Calculated properties

formula & space group & case & theory & remark & result \\
\hline
tetragonal In$_{2}$Ru$_{3}$W & P4/mmm & - & SCAN+rVV10 & - & D(E) averaged from about 0.2 eV below to about 0.2 eV above E$_{F}$ 0.548 states/eV per atom \\
monoclinic ordered Sr$_{0.5}$Ca$_{0.5}$NpO$_{4}$ & C2/m & - & r2SCAN+U & - & Np–O nearest-neighbor distance 1.94 angstrom; Ca–O nearest-neighbor distance 2.38 angstrom; Sr–O nearest-neighbor distance 2.50 angstrom \\
trigonal CrTlTe$_{2}$ & P-3m1 & double counting: fixed, kelvin: 600 & PBEsol+DMFT at 600 K with a fixed double counting & - & proportion of states on the magnetic ions at the poorer edge of the DMFT band gap, defined as 0 if the gap is absent or set by a broad band 0.00 % \\
tetragonal SnBeAg$_{2}$Se$_{4}$ & I-42m & Eu$_\text{Ag}$ & r2SCAN+rVV10 with HSE06 band edges & further charges may be stable & number of singly occupied orbitals in the +1 charge state 7 \\
PuHfO3 & Pnma & - & r2SCAN+U & - & principal component of the electric field gradient at the hafnium site -2.67 ×10²¹ V/m²; η$_{Q}$(Hf) 0.43; magnitude of the Hf quadrupole coupling constant 218 MHz; position of the highest-frequency peak in the hafnium NQR spectrum 45.8 MHz \\
Bi7O5F11 & C2 & - & r²SCAN & - & elastic constant C$_{11}$ 118 GPa; elastic constant C$_{12}$ 43.0 GPa; elastic constant C$_{13}$ 43.7 GPa; elastic constant C$_{22}$ 86.1 GPa; elastic constant C$_{23}$ 38.2 GPa; elastic constant C$_{33}$ 148 GPa \\
monoclinic V$_{3}$SBr$_{4}$Cl$_{3}$ & Cm & - & HSE & - & calculated band gap 2.4 eV \\
orthorhombic TlNaTe & Pnma & - & r2SCAN+rVV10 & - & net magnetic moment μ 0.0 Bohr magnetons per atom \\